DFT results

crystal & method & remark & result \\
\hline
InAs0.5625P0.4375/InAs on GaSb(001) & HSE06 + SOC & - & electron barrier from the first layer into the second layer -0.202 eV; hole barrier from the first layer into the second layer -0.100 eV; calculated energy gap of the first layer 0.565 eV; calculated energy gap of the second layer 0.263 eV \\
β-Al₀.₇₅In₀.₅Ga₀.₇₅O₃/β-Ga₂O₃ heterojunction on a (001) β-Al₀.₇₅In₀.₅Ga₀.₇₅O₃ substrate & a dielectric-dependent hybrid + SOC & - & electron barrier from the first layer into the second layer -0.150 eV; calculated energy gap of the first layer 4.942 eV; calculated energy gap of the second layer 4.797 eV \\
InAs/In0.1875Ga0.8125Sb on GaSb(110) & HSE06 + SOC & - & electron barrier from the first layer into the second layer 0.875 eV; hole barrier from the first layer into the second layer -0.677 eV; calculated energy gap of the first layer 0.253 eV; calculated energy gap of the second layer 0.452 eV \\
Cd₀.₁₈₇₅Mg₀.₈₁₂₅S₀.₈₁₂₅Se₀.₁₈₇₅/Al₀.₆₈₇₅Ga₀.₃₁₂₅As₀.₈₇₅P₀.₁₂₅ heterojunction on a (110) Ge substrate & HSE06 + SOC & this method failed a lab check: barrier for electrons & electron barrier from the first layer into the second layer 0.141 eV \\
AlAsSb (Sb fraction 0.4375)/GaAsSb (Sb fraction 0.0625) heterojunction on a (001) GaAs₀.₉₃₇₅Sb₀.₀₆₂₅ substrate & HSE06 + SOC & - & electron barrier from the first layer into the second layer -0.168 eV; hole barrier from the first layer into the second layer 0.0612 eV; calculated energy gap of the first layer 1.21 eV; calculated energy gap of the second layer 1.11 eV \\
Si0.625Ge0.375/Si0.5Ge0.5 on Ge(001) & HSE06 + SOC & - & electron barrier from the first layer into the second layer 0.122 eV; hole barrier from the first layer into the second layer -0.0567 eV; calculated energy gap of the first layer 0.602 eV; calculated energy gap of the second layer 0.668 eV \\
AlPSb (Sb fraction 0.625)/InP heterojunction on a (001) InP substrate & HSE06 + SOC & - & electron barrier from the first layer into the second layer -0.485 eV; hole barrier from the first layer into the second layer 0.486 eV; calculated energy gap of the first layer 1.383 eV; calculated energy gap of the second layer 1.384 eV \\
InAlP (In fraction 0.125)/AlGaAs (Al fraction 0.5) heterojunction on a (001) In₀.₃₁₂₅Al₀.₆₈₇₅P substrate & HSE06 + SOC & - & electron barrier from the first layer into the second layer 0.484 eV; hole barrier from the first layer into the second layer -0.681 eV; calculated energy gap of the first layer 2.059 eV; calculated energy gap of the second layer 1.863 eV \\
Si0.90625Sn0.09375/Ge on Si0.75Ge0.25(001) & HSE06 + SOC & - & electron barrier from the first layer into the second layer 0.427 eV; hole barrier from the first layer into the second layer -0.661 eV; calculated energy gap of the first layer 0.818 eV; calculated energy gap of the second layer 0.583 eV \\
β-(Al₀.₂₅Ga₀.₇₅)₂O₃/β-AlGaO₃ heterojunction on a (2̄01) β-Ga₂O₃ substrate & a dielectric-dependent hybrid + SOC & - & electron barrier from the first layer into the second layer 0.492 eV; calculated energy gap of the first layer 5.409 eV; calculated energy gap of the second layer 6.054 eV \\
ZnO/Mg0.3125Zn0.6875O on ZnO(0001) & HSE06 + SOC & - & electron barrier from the first layer into the second layer 0.395 eV; calculated energy gap of the first layer 2.472 eV; calculated energy gap of the second layer 3.149 eV \\
InGaAs (In fraction 0.125)/Al₀.₆₈₇₅Ga₀.₃₁₂₅As₀.₇₅Sb₀.₂₅ heterojunction on a (001) GaAs substrate & HSE06 + SOC & - & electron barrier from the first layer into the second layer 0.348 eV; hole barrier from the first layer into the second layer -0.00973 eV; calculated energy gap of the first layer 1.09 eV; calculated energy gap of the second layer 1.43 eV \\
CdS/MgSe on InP(110) & HSE06 + SOC & - & electron barrier from the first layer into the second layer 1.216 eV; hole barrier from the first layer into the second layer 0.231 eV; calculated energy gap of the first layer 2.087 eV; calculated energy gap of the second layer 3.533 eV \\
InAs/MgSeTe (Te fraction 0.125) heterojunction on a (110) InAs substrate & HSE06 + SOC & this method failed a lab check: barrier for electrons & electron barrier from the first layer into the second layer 1.252 eV \\
ZnCdSe (Zn fraction 0.3125)/Zn₀.₅Cd₀.₄₃₇₅Mg₀.₀₆₂₅S₀.₆₈₇₅Se₀.₃₁₂₅ heterojunction on a (001) InP substrate & HSE06 + SOC & - & electron barrier from the first layer into the second layer 0.328 eV; hole barrier from the first layer into the second layer 0.304 eV; calculated energy gap of the first layer 1.56 eV; calculated energy gap of the second layer 2.19 eV \\
InAsSb (Sb fraction 0.0625)/InAlSb (In fraction 0.125) heterojunction on a (001) Al₀.₉₃₇₅Ga₀.₀₆₂₅Sb substrate & HSE06 + SOC & - & electron barrier from the first layer into the second layer 1.460 eV; hole barrier from the first layer into the second layer -0.170 eV; calculated energy gap of the first layer 0.143 eV; calculated energy gap of the second layer 1.433 eV \\